Computed values

monoclinic Pb3ZrTi2O9 [Cm]
functional: r²SCAN
mean phonon frequency (Pb): 71 cm-1
mean phonon frequency (Zr): 226 cm-1
mean phonon frequency (Ti): 318 cm-1
mean phonon frequency (O): 375 cm-1

tetragonal thallium monosulfide [I4/mcm]
functional: r2SCAN+rVV10
mean phonon frequency (Tl): 59 cm-1
mean phonon frequency (S): 197 cm-1